Computed values

Calculations on tetragonal MgNi7As2 [I4/mmm] with r²SCAN yield an energy above hull of 79 meV/atom, a cohesive energy of 4.16 eV/atom, a states at Fermi level of 0.40 per eV per atom, an unenhanced Sommerfeld coefficient of 9.5 mJ/(mol K²) and a density of 7.71 g/cm³.
Calculations on RhAl7 [Fm-3m] with r²SCAN yield an energy above hull of 104 meV/atom, a cohesive energy of 4.07 eV/atom, a states at Fermi level of 0.38 per eV per atom, an unenhanced Sommerfeld coefficient of 7.12 mJ/(mol K²) and a density of 4.02 g/cm³.
Calculations on tetragonal MgTiIn2 [P4/mmm] with r²SCAN yield an energy above hull of 0.0 meV/atom, a cohesive energy of 3.01 eV/atom, a states at Fermi level of 0.22 per eV per atom, an unenhanced Sommerfeld coefficient of 2.12 mJ/(mol K²) and a density of 6.18 g/cm³.
Calculations on tetragonal HfTaN [P4/nmm] with r²SCAN yield an energy above hull of 48 meV/atom, a cohesive energy of 7.60 eV/atom, a states at Fermi level of 0.44 per eV per atom, an unenhanced Sommerfeld coefficient of 3.15 mJ/(mol K²), a density of 14.69 g/cm³ and a formation energy with spin-orbit coupling of -1.233 eV/atom.